Computed values

monoclinic Pb₂HgSn₃Se₆ (C2/m) by PBEsol → unit cell volume 637.8 Å³, number of formula units Z 2